Calculated properties

crystal & space group & theory & remark & result \\
\hline
HfNbVN3 & Cm & DFT (r2SCAN) & - & volume of the conventional unit cell (12 atoms) 126.0 Å³ \\
GeS2 & P21/c & PET-MAD-S 1.6+D3(BJ) (machine-learned potential) & - & volume of the conventional unit cell 294.1 Å³; number of atoms in the cell 12 \\
CsSc3Te4 & P-3m1 & DFT (r2SCAN) & - & volume of the conventional unit cell (8 atoms) 248.5 Å³; volume per atom 31.06 Å³ \\
LiCaSb & P63mc & DFT (r2SCAN) & - & volume of the conventional unit cell (Z = 2) 148.4 Å³; volume per atom 24.73 Å³ \\
V2N & R-3m & PET-OMAD-S (machine-learned potential) & - & volume of the conventional unit cell (hexagonal axes) 92.48 Å³; number of formula units Z 3 \\
Ti2PdSi2 & P4/mbm & DFT (PBEsol) & - & volume of the conventional unit cell 144.8 Å³; number of atoms in the cell 10 \\
Cd3HgZn2Te6 & P1 & Stillinger-Weber (force field) & - & volume of the conventional unit cell (Z = 1) 383.6 Å³ \\
Cd2SeTe & P3m1 & DFT-LDA & - & volume of the conventional unit cell 122.0 Å³; number of formula units Z 1 \\
CdMgTe2 & P3m1 & PBEsol+D3 & - & volume of the conventional unit cell 130.6 Å³; number of atoms in the cell 4 \\
Y3Sb2Te & P-3m1 & r²SCAN+rVV10 & - & volume of the conventional unit cell 176.5 Å³; number of atoms in the cell 6 \\
Ag14In7Ga6SbO28 & P-3 & r²SCANh & - & volume of the conventional unit cell 760.5 Å³; number of atoms in the cell 56 \\
CoNi & R-3m & DFT (PBEsol) & - & volume of the conventional unit cell (hexagonal axes, Z = 3) 62.16 Å³ \\
C2H3ClOS & Pnma & r²SCAN+rVV10 & - & volume of the conventional unit cell 430.7 Å³; number of atoms in the cell 32 \\
RbLiPtF6 & P-31m & PET-MAD-S 1.6 (machine-learned potential) & - & volume of the conventional unit cell (Z = 2) 272.0 Å³; volume per atom 15.11 Å³ \\
NdTe2 & P4/nmm & AM05 & - & volume of the conventional unit cell 178.1 Å³; number of atoms in the cell 6; volume per atom 29.69 Å³ \\
Li2Ni3C2 & Pbam & DFT (PBE) & - & volume of the conventional unit cell 124.3 Å³; number of atoms in the cell 14; volume per atom 8.880 Å³ \\
Lu2ScSn3O6 & C2/m & DFT (PBEsol) & - & volume of the conventional unit cell 379.2 Å³; number of atoms in the cell 24; volume per atom 15.80 Å³ \\
TiTa5 & C2/m & OFR2 & - & volume of the conventional unit cell 211.5 Å³; number of atoms in the cell 12 \\
Ca2MnTeO6 & Fm-3m & HSE12 & not the ground state & volume of the conventional unit cell 496.7 Å³; number of atoms in the cell 40 \\
Ca5PdAg4 & P4/mmm & hybrid DFT (HSE06) & - & volume of the conventional unit cell (Z = 1) 254.8 Å³; volume per atom 25.48 Å³ \\
Rb8Li8Mg7FeO16 & Cm & DFT (r2SCAN) & - & volume of the conventional unit cell 1113 Å³; number of formula units Z 2 \\
Cs9Sb2I3 & P-3m1 & r²SCAN+rVV10 & - & volume of the conventional unit cell (Z = 1) 972.6 Å³ \\
Y3Ir2In3 & P-62m & DFT (r2SCAN) & - & volume of the conventional unit cell (8 atoms) 183.1 Å³ \\
Ca2SbCl & I41/amd & r²SCAN+rVV10 & - & volume of the conventional unit cell 466.2 Å³; number of atoms in the cell 16 \\